{"formula": "C4H4BrN2NaO3", "sg": "C2/c", "case": "O vacancy, site 8f at 0.15 0.12 0.37, in equilibrium with the phases into which the crystal would decompose", "xc": "r²SCAN+rVV10 with HSE06 band edges", "remark": "further charges may be stable", "defect formation energy E^f for a mid-gap Fermi level [eV]": 2.23}
{"formula": "Pd(IO3)2", "sg": "Pbca", "case": "N on O's site, site 8c at 0.12 0.68 0.61, in equilibrium with the phases into which the crystal would decompose", "xc": "r²SCAN+rVV10 with HSE06 band edges", "defect formation energy E^f for a mid-gap Fermi level [eV]": 4.24}
{"formula": "Sr₂Bi₂O₂S₃", "sg": "C2/m, #12", "case": "vacant Sr site, defect formation energy minimized over growth conditions", "xc": "r²SCAN with HSE06 band edges", "defect formation energy E^f for a mid-gap Fermi level [eV]": 1.64}
{"formula": "rock-salt calcium monoselenide", "sg": "Fm-3m, #225", "case": "native Se interstitial, defect formation energy minimized over growth conditions", "xc": "r²SCAN+rVV10 with HSE06 band edges", "defect formation energy E^f for a mid-gap Fermi level [eV]": 2.21}
{"formula": "MgZrN₂", "sg": "R-3m, #166", "case": "antisite Mg on the Zr sublattice, defect formation energy minimized over growth conditions", "xc": "r²SCAN with HSE06 band edges", "remark": "further charges may be stable", "defect formation energy E^f for a mid-gap Fermi level [eV]": 1.43}
{"formula": "InAlP2", "sg": "I-42d", "case": "V on In's site, in the growth that favours it most", "xc": "r²SCAN with HSE06 band edges", "defect formation energy E^f for a mid-gap Fermi level [eV]": 1.48}
{"formula": "hexagonal Rb3Sb", "sg": "P63/mmc", "case": "interstitial H, in the growth that favours it most", "xc": "r²SCAN+rVV10 with HSE06 band edges", "remark": "further charges may be stable", "defect formation energy E^f for a mid-gap Fermi level [eV]": 0.77}
{"formula": "brannerite-type ZnV2O6", "sg": "C2/m", "case": "interstitial V, in the growth that favours it most", "xc": "r²SCAN with HSE06 band edges", "remark": "further charges may be stable", "defect formation energy E^f for a mid-gap Fermi level [eV]": 0.78}
{"formula": "monoclinic zirconium(IV) oxide", "case": "Zr-site Ta, defect formation energy minimized over growth conditions", "xc": "r²SCAN with HSE06 band edges", "remark": "further charges may be stable", "defect formation energy E^f for a mid-gap Fermi level [eV]": -1.17}
{"formula": "CuTiPSe₅", "sg": "P-1, #2", "case": "Se-site F, Wyckoff 2i, x = 0.28, y = 0.44, z = 0.67, growth conditions giving the defect its lowest formation energy", "xc": "r²SCAN+rVV10 with HSE06 band edges", "defect formation energy E^f for a mid-gap Fermi level [eV]": 1.40}
{"formula": "YMgAlSe4", "sg": "Imma", "case": "Be on Al's site, in the growth that favours it most", "xc": "r²SCAN+rVV10 with HSE06 band edges", "defect formation energy E^f for a mid-gap Fermi level [eV]": 1.15}
{"formula": "InAl₄Sb₅", "sg": "Imm2, #44", "case": "In-site Co, defect formation energy minimized over growth conditions", "xc": "r²SCAN+rVV10 with HSE06 band edges", "defect formation energy E^f for a mid-gap Fermi level [eV]": 1.43}
{"formula": "IrSb2", "sg": "P21/c", "case": "Ir vacancy, in the growth that favours it most", "xc": "r²SCAN with HSE06 band edges", "defect formation energy E^f for a mid-gap Fermi level [eV]": 2.65}
{"formula": "Ba2BiTaO6", "sg": "C2/m", "case": "interstitial H, in the growth that favours it most", "xc": "r²SCAN with HSE06 band edges", "remark": "The perfect crystal gains by a distortion that a defect or a carrier set off in another calculation, so it is probably unstable at 0 K, and these numbers are for the undistorted form", "defect formation energy E^f for a mid-gap Fermi level [eV]": 1.41}
{"formula": "Cu₂Al₂SeS₃", "sg": "C2, #5", "case": "Se-site F, defect formation energy minimized over growth conditions", "xc": "r²SCAN with HSE06 band edges", "defect formation energy E^f for a mid-gap Fermi level [eV]": 2.10}
{"formula": "Y₃CuO₆", "sg": "P-1, #2", "case": "O-site Cl, 2i, frac. coords. 0.15 0.29 0.39, atomic μ fixed by the host's decomposition phases", "xc": "r²SCAN with HSE06 band edges", "defect formation energy E^f for a mid-gap Fermi level [eV]": 2.37}
{"formula": "BaMg5As4", "sg": "P-3m1", "case": "interstitial H, in the growth that favours it most", "xc": "r²SCAN with HSE06 band edges", "defect formation energy E^f for a mid-gap Fermi level [eV]": 1.28}
{"formula": "Li₈Nb₂O₉", "sg": "P-1, #2", "case": "Li-site Mg, Wyckoff 2i, x = 0.29, y = 0.63, z = 0.05, growth conditions giving the defect its lowest formation energy", "xc": "r²SCAN with HSE06 band edges", "remark": "further charges may be stable", "defect formation energy E^f for a mid-gap Fermi level [eV]": -1.21}
{"formula": "chalcopyrite-type zinc germanium diphosphide", "case": "antisite P on the Ge sublattice, defect formation energy minimized over growth conditions", "xc": "r²SCAN with HSE06 band edges", "defect formation energy E^f for a mid-gap Fermi level [eV]": 0.85}
{"formula": "alpha-strontium carbodiimide", "sg": "Pnma, #62", "case": "N-site O, 4c site (0.42, 0.25, 0.32), most favorable growth conditions for this defect", "xc": "r²SCAN with HSE06 band edges", "defect formation energy E^f for a mid-gap Fermi level [eV]": 1.72}
{"formula": "CuScHfS4", "sg": "Imma", "case": "Cu on Sc's site, in the growth that favours it most", "xc": "r²SCAN with HSE06 band edges", "remark": "further charges may be stable", "defect formation energy E^f for a mid-gap Fermi level [eV]": 0.97}
{"formula": "In₃PO₄", "sg": "P6₃, #173", "case": "vacant O site, 2b position, (x, y, z) = (1/3, 2/3, 0.19), growth chemical potentials giving the defect its lowest E_form", "xc": "r²SCAN with HSE06 band edges", "remark": "further charges may be stable", "defect formation energy E^f for a mid-gap Fermi level [eV]": 1.30}
{"formula": "Ca₂TiSnSi₂O₁₀", "sg": "P-1, #2", "case": "Sn-site Cr, defect formation energy minimized over growth conditions", "xc": "r²SCAN with HSE06 band edges", "defect formation energy E^f for a mid-gap Fermi level [eV]": 0.47}
{"formula": "rutile titanium(IV) oxide", "sg": "P4₂/mnm, #136", "case": "Ti-site Sc, defect formation energy minimized over growth conditions", "xc": "r²SCAN with HSE06 band edges", "remark": "further charges may be stable", "defect formation energy E^f for a mid-gap Fermi level [eV]": 0.40}